Calculated properties

At the r2SCAN with HSE06 band edges level, the point defect La<sub>Sr</sub> in Ba<sub>3</sub>SrO<sub>4</sub> (space group Cmmm) (in the growth that favours it most) (remark: further charges may be stable) shows a formation energy with Fermi level at valence band top (charge +2) of -3.15 eV, a formation energy with Fermi level at valence band top (charge +1) of -3.37 eV and a formation energy with Fermi level at valence band top (charge 0) of 0.03 eV.
At the DFT-r2SCAN level, Li<sub>6</sub>Tl<sub>3</sub>In (space group P2<sub>1</sub>/m) shows a permittivity at 633 nm (ε1) of -25 and a permittivity at 633 nm (ε2) of 18.
At the DFT-r2SCAN level, BaP4O11 (space group P21/c) shows a field gradient Vzz (Ba) of -13.7 ×10²¹ V/m², a field gradient's asymmetry (Ba) of 0.11, a quadrupole coupling size (Ba) of 78.3 MHz and a highest NQR line (Ba) of 39.2 MHz.
According to DFT-r2SCAN, the (101) surface of Li2InAl (space group Pmma) has a work function of 3.1 eV.
According to r2SCAN+rVV10, Y2RhBi (space group P21/m) has a mean Bader basin volume (Y) of 16.7 Å³, a mean Bader basin volume (Rh) of 30.0 Å³ and a mean Bader basin volume (Bi) of 37.3 Å³.
According to rVV10, RhTeBr (space group P21/m) has a shear modulus (Hill average) of 17.86 GPa, a Young's modulus (Hill average) of 46.46 GPa and a Poisson's ratio (Hill average) of 0.301.
According to DFT-HSE06, a neutral As vacancy in NaScAs2O7 (space group C2) (33-atom cell) has a mean outward shift of the defect site's first shell of neighbours of -0.324 Å and a largest shift of a host atom of 1.081 Å.
At the r2SCAN shifted to the HSE06 gap level, Cu2CdSiTeSe3 (space group Cm) shows a calculated onset above band gap of 0.07 eV, an onset of direct absorption at 10 per μm of 2.49 eV, a direct absorption at 589 nm of 5.6 per μm and an efficiency of an ideal solar cell 0.5 μm thick by direct absorption of 30.6 %.
According to r2SCAN+rVV10, RuCu2Cl6 (space group No. 148) has a plasma frequency of 1.08 eV, a rms Fermi velocity of 1.36 ×10⁵ m/s, a resistivity times mean free path of 61.9 ×10⁻¹⁶ Ω m², a lowest plasma frequency of 0.56 eV, a highest plasma frequency of 1.26 eV and a resistivity times mean free path along best axis of 46.7 ×10⁻¹⁶ Ω m².
According to DFT-r2SCAN, Sc<sub>4</sub>CuIn<sub>3</sub> (space group P4/mmm) has a mean Bader basin volume (Sc) of 13.1 Å³, a mean Bader basin volume (Cu) of 22.9 Å³ and a mean Bader basin volume (In) of 30.9 Å³.
At the DFT-r2SCAN level, Rb<sub>2</sub>Y<sub>4</sub>Cu<sub>4</sub>S<sub>9</sub> (space group C2/m) shows a volume of 22 Å³ per atom.
According to DFT-HSE06, NaZnCl<sub>3</sub> (space group C2/c) has a calculated band gap of 5.8 eV.
According to DFT-PBEsol, Cu2CoSiO5 (space group C2/m) (remark: doubtful: the moment doesn't fit the electron count, so bands are partly filled on this k-mesh) has a density of states within about 0.4 eV of the Fermi level of 0.485 states/eV per atom, a spin polarisation near the Fermi level of -43.31 % and a largest spin moment on one atom of 2.534 μB.
According to DFT-r2SCAN, ScPtZn (space group Cmcm) has a mean Bader basin volume (Sc) of 10.8 Å³, a mean Bader basin volume (Pt) of 26.0 Å³ and a mean Bader basin volume (Zn) of 14.5 Å³.
According to DFT-r2SCAN, Cs<sub>2</sub>Na<sub>3</sub>LiF<sub>6</sub> (space group C2) (remark: without LO-TO splitting) has a highest zone-center phonon frequency of 414 cm⁻¹.
According to DFT-r2SCAN, PtAs (space group P-3m1) has a wavelength (dip in reflectance) of 650 nm and a reflectance (dip in reflectance) of 52 %.
According to DFT-r2SCAN, FeTaO<sub>4</sub> (space group Pbcn) has a Neel temperature of 210 K. In the lab, FeTaO4 (P42/mnm) shows a Néel temperature of 180 K.
According to DFT-r2SCAN, Mg<sub>3</sub>MoO<sub>6</sub> (space group R-3) has a bulk modulus of 146 GPa.
At the r2SCAN+D3(BJ) level, I<sub>8</sub>BrCl<sub>3</sub> (space group P1) (remark: doubtful: it relaxed to a cell whose proportions differ from the given one's by over 8%) shows a static dielectric constant of 17.
At the DFT-r2SCAN level, Y6MgSi2Se14 (space group P3) shows a formation energy of -1.7 eV per atom.
According to PET-MAD-S 1.6 (machine-learned potential), GeSi<sub>11</sub> (space group P3m1) has a bulk modulus of 86 GPa.
According to r2SCAN+rVV10 with HSE06 band edges, a film of Bi<sub>2</sub>SiO<sub>5</sub> (100) on PtP<sub>2</sub> (110) has a valence offset (film less substrate) of -2.13 eV.
According to DFT-HSE06, Nd<sub>2</sub>(CN<sub>2</sub>)<sub>3</sub> (space group C2/m) (remark: 4f levels left out) has a calculated band gap of 3.6 eV.
At the r2SCAN+SOC level, Mn3Co4Ge (space group I4/mmm) shows a spin magnetisation of 1.65 T.